Formula & Symmetry & Method & Remark & Energy of formation [eV/atom] \\
\hline
Li3Pa2US6 & C2/m & r²SCAN & - & -1.71 \\
Ti4AsN2S & P-6m2 & LDA & - & -1.84 \\
tetragonal CrMg3Rh4 & P4/mmm, #123 & r²SCAN & - & -0.41 \\
Zn2Ga3 & C2/m & r²SCAN & - & 0.11 \\
Sr3OTe2 & P-3m1 & PBEsol & - & -1.87 \\
Rb2Na3TlI6 & C2/m & r2SCAN+rVV10 & - & -1.41 \\
cubic AsLi2Pt & F-43m, #216 & r²SCAN & - & -0.70 \\
orthorhombic BaLa2Se4 & Cmcm, #63 & r2SCAN+rVV10 & - & -2.34 \\
Sb4GaAs5 & I-4 & LAK & doubtful: it includes the strain energy of another functional's geometry & 0.12 \\
tetragonal Ac2BaMn2O7 & I4/mmm, #139 & r2SCAN+U & - & -3.00 \\
K3TmSb2O6 & P-3m1 & r²SCAN & - & -2.21 \\
trigonal CsF6RbRh & P3m1, #156 & r²SCAN & - & -2.46 \\